crystal  space group  system  measured  method  remark  result
PmCeRb<sub>2</sub>Se<sub>4</sub>  P2/m, No. 10  -  -  r2SCAN+rVV10  -  electrons per atom (filled shells, Rb 4p) 6.0; band centre from the valence band top (filled shells, Rb 4p) -11.67 eV; electrons per atom (filled shells, Ce 5d) 1.7; electrons per atom (filled shells, Ce 4f) 1.2; band centre from the valence band top (filled shells, Ce 4f) -0.20 eV; electrons per atom (filled shells, Pm 5d) 1.8
PaNaOSe<sub>2</sub>  Cmcm, No. 63  -  -  r2SCAN meta-GGA  -  calculated least direct gap 1.17 eV; calculated band gap with spin-orbit coupling 1.01 eV
Y<sub>3</sub>B  R-3m, No. 166  -  -  SG4  -  volume 26 Å³/atom
TaCuF<sub>6</sub>  I4/m, No. 87  -  -  r2SCAN meta-GGA  -  mean Bader basin volume (Cu) 12.0 Å³; mean Bader basin volume (Ta) 8.9 Å³; mean Bader basin volume (F) 15.9 Å³
amorphous TeO<sub>2</sub>  -  Ag interstitial (Ag<sub>i</sub>), mean over sites  -  HSE06 hybrid DFT  this method failed its lab check; a learned potential made the glass  transition level above valence band (+1/-1) 2.40 eV; transition level below conduction band (+1/-1) 1.52 eV
Zn<sub>4</sub>Pt<sub>5</sub>Fe  P4/mmm, No. 123  (101)-oriented surface, 11.1 Å film  -  r2SCAN meta-GGA  -  net magnetic moment 0.4 μB/atom
BiSF  P63mc  -  -  GGA-PBEsol  -  static dielectric constant 28
α-PbO2-type SnO2  Pbcn  Cl on O's site  SnO2 (rutile, P42/mnm): defect level below the conduction band 0.12 eV (for Cl, donor)  HSE06 hybrid DFT  -  transition level above valence band (+1/0) 3.11 eV; transition level below conduction band (+1/0) 0.02 eV